First-principles data

formula; symmetry; theory; remark; result
hexagonal NNb; P-62m, No. 189; PET-OMAD-S (machine-learned potential); -; "volume of the unit cell (Z = 3) 67.81 Å³; volume per atom 11.30 Å³"
monoclinic Mo3S4SeTe; Cm, No. 8; PET-OMat-S+D3(BJ) (machine-learned potential); -; volume of the unit cell (Z = 2) 342.3 Å³
Tm3CoGa8Ge2; Pmmm; GGA-PBE; -; unit cell volume (Z = 1) 264.0 Å³
VTiSi; F-43m; r²SCAN; doubtful; unit cell volume (Z = 4) 218.5 Å³
WTa2S4Se2; P3m1; r2SCAN+D3(BJ); -; "cell volume 183.3 Å³; number of atoms in the cell 9; volume per atom 20.37 Å³"
Sn4SSe2Te; R3m; GGA-PBEsol; -; conventional cell volume (hexagonal axes, 24 atoms) 641.6 Å³
tetragonal BiCa2LiO; P4/mmm, No. 123; MACE-MPA-0 (machine-learned potential); -; "volume of the unit cell 103.6 Å³; number of formula units Z 1; volume per atom 20.73 Å³"
monoclinic Br2Pb3S2; C2/m, No. 12; rSCAN; -; unit cell volume (14 atoms) 460.7 Å³
trigonal Ag6Br5F; P3m1, No. 156; r2SCAN+rVV10; -; unit cell volume (12 atoms) 302.3 Å³
Au2Cu; I4/mmm; EAM (force field); -; "volume of the unit cell (6 atoms) 89.36 Å³; volume per atom 14.89 Å³"
trigonal Mo2O8V; P-3m1, No. 164; r2SCAN+rVV10; -; "volume of the conventional unit cell (11 atoms) 158.3 Å³; volume per atom 14.39 Å³"
monoclinic Cl4In2Zn; C2/m, No. 12; optPBE-vdW; -; "conventional cell volume 381.8 Å³; number of formula units Z 2"
rhombohedral AsRbSeZr; R3m, No. 160; r²SCAN; -; unit-cell volume (hexagonal axes, 12 atoms) 332.3 Å³
tetragonal Br2CrFIn; P4/mmm, No. 123; r2SCAN+U+rVV10; -; conventional cell volume (Z = 1) 116.7 Å³
Co6Pd2Sn3Sb; Pmm2; GGA-PBEsol; -; unit cell volume (12 atoms) 188.5 Å³
tetragonal Ge16Mo7Ta; I4/mmm, No. 139; r²SCAN; -; "unit cell volume 728.2 Å³; number of atoms in the cell 48; volume per atom 15.17 Å³"
rhombohedral Ba3Pt3Sr; R-3, No. 148; PET-OMat-S (machine-learned potential); -; "volume of the unit cell (hexagonal axes) 1483 Å³; number of formula units Z 6"
PdAg3; P-6m2; CHGNet 0.3.0 (machine-learned potential); -; "conventional cell volume 68.90 Å³; number of atoms in the cell 4"
hexagonal Ge2Nb3Pt3Si; P-62m, No. 189; PET-OMat-S (machine-learned potential); -; "unit cell volume 144.5 Å³; number of atoms in the cell 9; volume per atom 16.06 Å³"
chalcopyrite As2CdSi; -; r2SCAN+rVV10; -; conventional cell volume (Z = 4) 378.7 Å³
orthorhombic MoO8V2; Cmm2, No. 35; r2SCAN+rVV10; -; "volume of the conventional unit cell (Z = 2) 283.1 Å³; volume per atom 12.87 Å³"
C49 Si2Ti; Cmcm, No. 63; r²SCAN; -; volume of the conventional unit cell (12 atoms) 169.9 Å³
tetragonal SSn2Te; P4/mmm, No. 123; GGA-PBE; -; "unit cell volume 116.6 Å³; number of formula units Z 1"
tetragonal Cu4NiS5; I-4, No. 82; GGA-PBEsol; -; unit cell volume (20 atoms) 334.1 Å³
hexagonal Ru3V; P63/mmc, No. 194; r²SCAN; -; "unit cell volume 107.5 Å³; number of formula units Z 2; volume per atom 13.44 Å³"
orthorhombic AsCTi3; Cmcm, No. 63; r²SCAN; -; "conventional cell volume 273.8 Å³; number of atoms in the cell 20"
orthorhombic BN2Sc; Pna21, No. 33; PET-OMAD-S (machine-learned potential); -; "unit cell volume 144.3 Å³; number of formula units Z 4"
CNH6F; R3m; PET-OMAD-S+D3(BJ) (machine-learned potential); -; unit cell volume (hexagonal axes, Z = 3) 216.5 Å³
triclinic C12H19N3O2; P-1, No. 2; r2SCAN+rVV10; -; "unit cell volume (Z = 2) 582.5 Å³; volume per atom 8.090 Å³"
cubic AgCl6Cs2Pm; Fm-3m, No. 225; r2SCAN+rVV10; -; "cell volume V 1247 Å³; number of atoms in the cell 40"
trigonal Br6DyGeRb; P312, No. 149; r2SCAN+rVV10; -; "conventional cell volume (9 atoms) 326.6 Å³; volume per atom 36.29 Å³"
AlB2-type ScB2; P6/mmm; PET-OMAD-S (machine-learned potential); -; volume of the unit cell (Z = 1) 29.48 Å³